Calculated properties

When LaGdS2 (R-3m) is calculated with r2SCAN meta-GGA, the cell volume (hexagonal axes) is 283.7 Å³, the number of formula units Z is 3 and the volume per atom is 23.64 Å³. We ran r2SCAN meta-GGA on Pd4AuHg2Sn (P4/mmm) and found that its volume of the conventional unit cell is 137.3 Å³ and its number of atoms in the cell is 8. When SnSi2O6 (C222) is calculated with DFT (PBEsol), the unit-cell volume (18 atoms) is 292.7 Å³ and the volume per atom is 16.26 Å³. We ran DFT (PBEsol) on MnFe6Pt2Ni (P4mm) (remark: doubtful) and found that its conventional cell volume is 118.8 Å³ and its number of atoms in the cell is 10. When CsSeO4 (I41/amd) is calculated with SevenNet-l3i5 (machine-learned potential), the unit cell volume is 519.3 Å³ and the number of atoms in the cell is 24. We ran DFT (PBE) on BaCO3 (P63mc) and found that its unit cell volume is 157.2 Å³ and its number of formula units Z is 2. We ran HSE06 hybrid DFT on AgZr6Al (P4/mmm) and found that its unit-cell volume (8 atoms) is 169.0 Å³. When BaAu5 (P6/mmm) is calculated with PET-OMAD-S (machine-learned potential), the volume of the conventional unit cell (Z = 1) is 133.6 Å³.